Computed values

orthorhombic perovskite HoGaO3 / DFT (PBEsol) / unit cell volume (Z = 4): 216.2 Å³
Rb2CuNi3F12 in R-3m, #166 / PBE+U / volume of the unit cell (hexagonal axes, 54 atoms): 805.1 Å³ / volume per atom: 14.91 Å³
Ag3SiTe4 in I-42m, #121 / r2SCAN+rVV10 / volume of the unit cell: 479.8 Å³ / number of formula units Z: 2
In2GaSb2Bi in Cm, #8 / revPBE+D3(BJ) / unit-cell volume: 402.3 Å³ / number of formula units Z: 2
LaAgAl6 in P4/mmm / DFT (PBEsol) / volume of the conventional unit cell: 160.0 Å³ / number of atoms in the cell: 8
Ir6Pt in R-3m / DFT (PBE) / cell volume (hexagonal axes): 307.3 Å³ / number of atoms in the cell: 21
Hg2Cd2ZnSe5 in I-4m2 / r2SCAN+rVV10 / cell volume V (20 atoms): 546.8 Å³
KCuMoN2 in P-4m2, #115 / DFT (PBE) / cell volume V (5 atoms): 83.85 Å³ / volume per atom: 16.77 Å³